Computed values

Ho₂Th₂SiSe₃ in P4/mmm / DFT-r2SCAN / volume of the unit cell (8 atoms) 202.0 Å³
Rb₂Pt₃Se₄ in Fmmm / DFT-HSE06 / volume of the unit cell 1028 Å³ / number of atoms in the cell 36 / volume per atom 28.55 Å³
ordered Sn₀.₅Ge₀.₅N in Ima2 / DFT-PBE / volume of the unit cell 229.8 Å³ / number of atoms in the cell 16
SrMgBi₂ in I4/mmm / DFT-r2SCAN / volume of the unit cell (16 atoms) 515.7 Å³ / volume per atom 32.23 Å³
Ni₅(TeO₃)₄Br₂ in C2/c / r2SCAN+U+rVV10 / volume of the unit cell (92 atoms) 1401 Å³
α-anhydrous magnesium chloride / optB88-vdW / volume of the unit cell (hexagonal axes, Z = 3) 203.4 Å³ / volume per atom 22.60 Å³
Sc₃Co₂Ni in P4/mmm / DFT-r2SCAN / volume of the unit cell (Z = 1) 93.30 Å³
Ag₄Cu in I4/mmm / DFT-PBEsol / volume of the unit cell (10 atoms) 156.0 Å³
HgSnAsSb in I212121 / DFT-r2SCAN (remark: doubtful: two programs disagree under PBEsol) / volume of the unit cell 506.9 Å³ / number of atoms in the cell 16 / volume per atom 31.68 Å³
PbGe₇SeTe₇ in Cm / DFT-PBEsol / volume of the unit cell 852.8 Å³ / number of formula units Z 2
LaPt in Cmcm / BLYP / volume of the unit cell (Z = 4) 218.2 Å³
calcium silicon nitride (CaSiN₂) in Cmce / r2SCANh / volume of the unit cell (32 atoms) 399.7 Å³
Ti₃P₂ in Pnma / DFT-r2SCAN / volume of the unit cell 302.0 Å³ / number of formula units Z 4 / volume per atom 15.10 Å³
CaEuSi₂P₄ in I4̄ / r2SCAN+rVV10 / volume of the unit cell (16 atoms) 343.5 Å³
cubic NpPd₃ / DFT-r2SCAN / volume of the unit cell (4 atoms) 70.24 Å³ / volume per atom 17.56 Å³
Mg6CuO7 in R-3m / MACE-MPA-0 (machine-learned potential) / volume of the unit cell (hexagonal axes) 406.1 Å³ / number of formula units Z 3
Ta₂CuAs₄ in P4̄m2 / MACE-MPA-0 (machine-learned potential) / volume of the unit cell 120.2 Å³ / number of formula units Z 1
KFeMo₂O₈ in P3̄m1 / r2SCAN+U / volume of the unit cell (12 atoms) 198.2 Å³
Pd₃Au₂Bi in P3̄m1 / DFT-r2SCAN / volume of the unit cell (Z = 1) 105.2 Å³
Ca₇CuAl₁₇Se₃₂ in P1 / DFT-r2SCAN / volume of the unit cell 1447 Å³ / number of formula units Z 1 / volume per atom 25.39 Å³
Bi2O3 in R-3c / DFT-PBEsol / volume of the unit cell (hexagonal axes) 477.9 Å³ / number of formula units Z 6
ordered AgInS₁.₅Se₀.₅ in C2 / DFT-HSE06 / volume of the unit cell (16 atoms) 409.9 Å³ / volume per atom 25.62 Å³
Pb₃Ta₂S₄ in R3̄m / r2SCAN+rVV10 / volume of the unit cell (hexagonal axes, 27 atoms) 609.1 Å³ / volume per atom 22.56 Å³
Mg8AlSb7F40 in P1 / DFT-r2SCAN / volume of the unit cell 752.6 Å³ / number of formula units Z 1
CdZnTeSe in I2₁2₁2₁ / r2SCAN+rVV10 / volume of the unit cell 449.6 Å³ / number of formula units Z 4
Ba₂BiCl in R3̄m / DFT-r2SCAN / volume of the unit cell (hexagonal axes, 12 atoms) 490.6 Å³
Na₂(BF₄)(BH₄) in P4̄2m / DFT-r2SCAN / volume of the unit cell 131.2 Å³ / number of formula units Z 1 / volume per atom 10.93 Å³
BaSrCa₂P₂O in I4mm / MACE-MPA-0 (machine-learned potential) / volume of the unit cell 349.0 Å³ / number of atoms in the cell 14 / volume per atom 24.93 Å³
NaScS₂ in P3̄m1 / DFT-PBEsol / volume of the unit cell 79.66 Å³ / number of formula units Z 1
CoFeNi₂ in Pmmm / DFT-PBEsol (remark: not the ground state) / volume of the unit cell (Z = 1) 41.70 Å³
CuPt-ordered Ga₂AsSb / DFT (LDA) / volume of the unit cell (hexagonal axes) 300.2 Å³ / number of formula units Z 3 / volume per atom 25.02 Å³
LaMnAl₆ in P4/mmm / DFT-PBEsol / volume of the unit cell 151.8 Å³ / number of atoms in the cell 8